r2SCAN+rVV10 with HSE06 band edges predicts that the orthorhombic Si2CN4(100)/tetragonal germanium dioxide (100) interface has a VBO (Si2CN4 − GeO2) of 1.96 eV and a CBO (Si2CN4 − GeO2) of 3.98 eV.
r²SCAN predicts that layered perovskite Sr2Nb2O7 (1 5 0) (space group #36) (terminated by SrO2 over Nb) has a surface relaxation Δz of the outer Sr atoms (relative to the slab center, outward positive) of -0.21 Å.
r²SCAN gives AgAlSeS (space group #24) (300 K) a κ_ph ∥ a of 0.70 W/m-K, a κ_lat (b axis) of 0.76 W/m-K and a κ_L along c of 0.64 W/m-K.
r2SCAN-L gives Fe6BGe2 (space group #189) a density of electronic states g(E) within roughly 0.4 eV on either side of the Fermi level of 0.559 states/eV per atom, a spin polarization P close to the Fermi level of -52.39 % and a maximum local spin moment of 2.370 μB.
HSE06 + spin-orbit coupling gives CaAu2SnS4 (space group #23) an intrinsic Seebeck coefficient along the a axis at 900 K of -706 uV/K and an intrinsic S_cc(900 K) of 396 uV/K.
r²SCAN gives Yb3GaC (space group #221) a d ln μ/d ln V of the magnetic moment μ of -0.72 and a bulk modulus of elasticity of 61.5 GPa.
r²SCAN predicts that Sr2Pd5Sb2 (space group #123) has an Im ε_inter at ħω = 3 eV of 8.4 and an Im ε_inter at ħω = 5 eV of 5.0.
HSE06 predicts that Al2CO (space group #33) has a calculated E_g (direct) of 4.45 eV.